formula, symmetry, functional, remark, result
trigonal CGe7, P3m1, GFN1-xTB (tight binding), -, volume of the conventional unit cell (Z = 1) 172.0 Å³
cubic Cs3O16P3Re4, P-43m, r²SCAN, -, volume of the conventional unit cell (Z = 1) 455.3 Å³; volume per atom 17.51 Å³
GaAl2BAs4, Pmm2, PBEsol, -, volume of the conventional unit cell 162.9 Å³; number of formula units Z 1
orthorhombic Al4C2Ge, Cmcm, r²SCAN, -, volume of the conventional unit cell (Z = 4) 459.2 Å³
monoclinic Br4Cl2CsLiSn, C2, PET-MAD-S 1.6 (machine-learned potential), -, volume of the conventional unit cell (18 atoms) 640.0 Å³
orthorhombic As2Ga4PSb, Amm2, PBEsol, -, volume of the conventional unit cell 375.8 Å³; number of formula units Z 2
grossite (calcium dialuminate), -, SCAN, -, volume of the conventional unit cell (Z = 4) 592.3 Å³; volume per atom 12.34 Å³
orthorhombic InN3Sc2, Cmcm, HSE06, -, volume of the conventional unit cell (Z = 4) 281.3 Å³
monoclinic InSe, C2/m, PET-MAD-S 1.6+D3(BJ) (machine-learned potential), doubtful: it relaxed to a cell whose proportions differ from the given one's by over 8%, volume of the conventional unit cell 215.1 Å³; number of atoms in the cell 8
ScCuCoGa, F-43m, r²SCAN, "doubtful: a missing or small moment may come from starting with too little spin, or none", volume of the conventional unit cell 219.4 Å³; number of formula units Z 4
face-centered cubic ruthenium, -, PBEsol, -, volume of the conventional unit cell 53.50 Å³; number of atoms in the cell 4
tetragonal CaInN, P4/nmm, PBEsol, -, volume of the conventional unit cell 107.1 Å³; number of formula units Z 2; volume per atom 17.85 Å³
rhombohedral C3GaZr4, R-3m, r²SCAN, -, volume of the conventional unit cell (hexagonal axes) 359.8 Å³; number of formula units Z 3
triclinic DyNaP2S6, P-1, r²SCAN, -, volume of the conventional unit cell (20 atoms) 452.6 Å³
In2AlN2As, P3m1, optB86b-vdW, -, volume of the conventional unit cell 212.5 Å³; number of formula units Z 2; volume per atom 17.71 Å³
tetragonal CsP3Si2, P-4m2, r²SCAN, -, volume of the conventional unit cell (Z = 1) 139.2 Å³
monoclinic Ge2Na4Se6Sr, C2, r²SCAN+rVV10, -, volume of the conventional unit cell 664.6 Å³; number of formula units Z 2
cubic FLi3Te, Pm-3m, HSE06, -, volume of the conventional unit cell 73.35 Å³; number of formula units Z 1
tetragonal Cu2GeTe4Zn, I-42m, r²SCAN+rVV10, -, volume of the conventional unit cell 429.1 Å³; number of atoms in the cell 16
tetragonal Al2ScSi, P4/nmm, PBE, -, volume of the conventional unit cell 134.6 Å³; number of formula units Z 2; volume per atom 16.82 Å³
tetragonal Ba3O12SrTi4, I4mm, r²SCAN, -, volume of the conventional unit cell 508.4 Å³; number of formula units Z 2
tetragonal FMg2N, I41/amd, WC, -, volume of the conventional unit cell 178.8 Å³; number of formula units Z 4
cubic gold, Fm-3m, PBEsol, -, volume of the conventional unit cell 68.04 Å³; number of atoms in the cell 4
hexagonal ordered Si0.5Sn0.5, P-6m2, PBEsol, -, volume of the conventional unit cell 107.2 Å³; number of atoms in the cell 4
monoclinic Se2SnY3, C2/c, r²SCAN+rVV10, -, volume of the conventional unit cell (24 atoms) 620.9 Å³; volume per atom 25.87 Å³
Zn2SnSe4, I-42m, PET-OMat-S (machine-learned potential), -, volume of the conventional unit cell 375.5 Å³; number of atoms in the cell 14
NiGa15Si8Te8, C2, r²SCAN+rVV10, -, volume of the conventional unit cell 1595 Å³; number of atoms in the cell 64
KNb2(CN)6, Amm2, r²SCAN, -, volume of the conventional unit cell (Z = 2) 738.0 Å³; volume per atom 24.60 Å³
Bi2S3, R-3m, LDA, -, "volume of the conventional unit cell (hexagonal axes, Z = 3) 366.2 Å³"
AuCu3-type ScIn3, Pm-3m, CHGNet 0.3.0 (machine-learned potential), -, volume of the conventional unit cell (Z = 1) 95.65 Å³
rhombohedral ClF6K, R-3m, LDA, -, "volume of the conventional unit cell (hexagonal axes, 24 atoms) 325.6 Å³; volume per atom 13.56 Å³"
cubic La3MgO, Pm-3m, PBEsol, -, volume of the conventional unit cell 128.4 Å³; number of formula units Z 1